First-principles data

compound  space group  theory  result
Pt₆Zn₃Ga  No. 11  r²SCAN  avg. Bader charge (Pt) -0.50 e; avg. Bader charge (Zn) 0.68 e; avg. Bader charge (Ga) 0.95 e
Ra₂HIO₆  No. 8  r²SCAN  avg. Bader charge (Ra) 1.68 e; avg. Bader charge (H) 0.58 e; avg. Bader charge (I) 3.52 e; avg. Bader charge (O) -1.24 e
BiSb₂Se₄  No. 63  r2SCAN+rVV10  avg. Bader charge (Bi) 0.95 e; avg. Bader charge (Sb) 0.93 e; avg. Bader charge (Se) -0.70 e
K₂VBr₂F₄  No. 69  r2SCAN+U  avg. Bader charge (K) 0.89 e; avg. Bader charge (V) 2.25 e; avg. Bader charge (Br) -0.61 e; avg. Bader charge (F) -0.70 e
antiperovskite Rb₃AuO  -  r2SCAN+rVV10  avg. Bader charge (Rb) 0.77 e; avg. Bader charge (Au) -0.82 e; avg. Bader charge (O) -1.49 e
Sn3Br5F  C2/m  r2SCAN+rVV10  avg. Bader charge (Sn) 1.28 e; avg. Bader charge (Br) -0.61 e; avg. Bader charge (F) -0.81 e
ScMgAgIn  No. 216  r²SCAN  avg. Bader charge (Sc) 1.44 e; avg. Bader charge (Mg) 1.54 e; avg. Bader charge (Ag) -1.42 e; avg. Bader charge (In) -1.56 e
Sc₃CrC₃  No. 63  r²SCAN  avg. Bader charge (Sc) 1.70 e; avg. Bader charge (Cr) 0.62 e; avg. Bader charge (C) -1.90 e
Y₂Ru₅InSi₂  No. 127  r²SCAN  avg. Bader charge (Y) 1.69 e; avg. Bader charge (Ru) -0.97 e; avg. Bader charge (In) 0.30 e; avg. Bader charge (Si) 0.57 e
Sr₆P₃O₂  No. 139  r2SCAN+rVV10  avg. Bader charge (Sr) 1.45 e; avg. Bader charge (P) -1.88 e; avg. Bader charge (O) -1.51 e
β-RbMnCl₃·2H₂O  -  r2SCAN+U  avg. Bader charge (Rb) 0.88 e; avg. Bader charge (Mn) 1.53 e; avg. Bader charge (O) -1.27 e; avg. Bader charge (H) 0.62 e; avg. Bader charge (Cl) -0.78 e
Ca2ZnIn5  I4/mmm  r²SCAN  avg. Bader charge (Ca) 1.29 e; avg. Bader charge (Zn) -0.38 e; avg. Bader charge (In) -0.44 e
Rb3La3PuO8  R-3m  r2SCAN+U  avg. Bader charge (Rb) 0.82 e; avg. Bader charge (La) 2.07 e; avg. Bader charge (Pu) 2.35 e; avg. Bader charge (O) -1.38 e
Na₃LaTb₂S₆  No. 12  r²SCAN  avg. Bader charge (Na) 0.87 e; avg. Bader charge (La) 1.91 e; avg. Bader charge (Tb) 1.96 e; avg. Bader charge (S) -1.41 e
Li₂MnSnCl₆  No. 146  r2SCAN+U  avg. Bader charge (Li) 0.92 e; avg. Bader charge (Mn) 1.47 e; avg. Bader charge (Sn) 1.36 e; avg. Bader charge (Cl) -0.78 e
C₂H₈Br₂Si₂  No. 61  r2SCAN+rVV10  avg. Bader charge (Si) 2.77 e; avg. Bader charge (C) -0.76 e; avg. Bader charge (H) -0.32 e; avg. Bader charge (Br) -0.72 e
MnNi5  P-62m  r²SCAN  avg. Bader charge (Mn) 0.68 e; avg. Bader charge (Ni) -0.14 e
beta-Cu₂P₂O₇  -  r²SCAN  avg. Bader charge (Cu) 1.32 e; avg. Bader charge (P) 3.90 e; avg. Bader charge (O) -1.49 e
ZrPd₂Al₅  No. 139  r²SCAN  avg. Bader charge (Zr) 0.86 e; avg. Bader charge (Pd) -2.09 e; avg. Bader charge (Al) 0.66 e
C₈H₄N₁₆O₂  No. 14  r2SCAN+rVV10  avg. Bader charge (C) 1.22 e; avg. Bader charge (H) 0.35 e; avg. Bader charge (O) -0.35 e; avg. Bader charge (N) -0.66 e
Ti₄AlC₂  No. 63  r²SCAN  avg. Bader charge (Ti) 1.34 e; avg. Bader charge (Al) -1.25 e; avg. Bader charge (C) -2.05 e
Tl₂ScNpS₄  No. 10  r2SCAN+rVV10  avg. Bader charge (Tl) 0.60 e; avg. Bader charge (Sc) 1.86 e; avg. Bader charge (Np) 1.86 e; avg. Bader charge (S) -1.23 e
La₄CSe₃  No. 13  r2SCAN+rVV10  avg. Bader charge (La) 1.59 e; avg. Bader charge (C) -2.12 e; avg. Bader charge (Se) -1.42 e
CaNi₃PtB  No. 191  r²SCAN  avg. Bader charge (Ca) 1.37 e; avg. Bader charge (Ni) -0.10 e; avg. Bader charge (Pt) -0.80 e; avg. Bader charge (B) -0.28 e